First-principles data

r²SCAN run on SrCa₃N₂Br₂ in Pm finished: unit cell volume = 171.4 Å³, number of formula units Z = 1